Simulation summary

* Rh₂AgSe₄ (Fd-3m): r²SCAN ε_2^inter(0.5 eV) 30, ε_2^inter(0.75 eV) 12, ε_2^inter(1 eV) 5.8, ε_2^inter(1.25 eV) 8.3, ε_2^inter(1.5 eV) 15, ε_2^inter(2 eV) 12
* PtHg2 (P4/mmm): r²SCAN ⟨q_Bader⟩(Pt) -0.34 e, ⟨q_Bader⟩(Hg) 0.17 e
* ZnIrW (P4/nmm): r²SCAN ⟨q_Bader⟩(W) 0.54 e, ⟨q_Bader⟩(Ir) -0.84 e, ⟨q_Bader⟩(Zn) 0.30 e
* amorphous H31B27C23N19 at 2.721 g/cm³: r2SCAN+rVV10 (remark: a learned potential made the glass; the glass is under strong stress) 300 K min. thermal conductivity (Cahill-Pohl) 2.0 W/(m·K), κ_min (Cahill-Pohl, high-T limit) 5.3 W/(m·K), longitudinal sound velocity 13.6 km/s, transverse speed of sound 7.70 km/s
* TaBaF₇ (P2₁/m): r²SCAN r.m.s. amplitude of vibration of barium parallel to the a axis at 298 K 0.107 Å, root-mean-square displacement of barium atoms along b at 298 K 0.097 Å, rms vibrational amplitude of barium in the c direction at 298 K 0.096 Å, r.m.s. amplitude of vibration of tantalum parallel to the a axis at 298 K 0.090 Å, root-mean-square displacement of tantalum atoms along b at 298 K 0.088 Å, rms vibrational amplitude of tantalum in the c direction at 298 K 0.094 Å
* AlInAg₂S₂Se₂ (P1): PBEsol bulk modulus B 60 GPa
* NiAs-type PtSb (P6₃/mmc): RPBE adsorption energy of atomic hydrogen at the GGA-RPBE level 0.07 eV, adsorption energy of atomic sulfur at the GGA-RPBE level 0.06 eV, ΔE_H* − ΔE_S* (RPBE) 0.01 eV
* HgTl₂SiSe₄ (I-42m), V_Tl×, 32-atom cell, μ_i = μ_i(pure element): SOGGA E_form 1.1 eV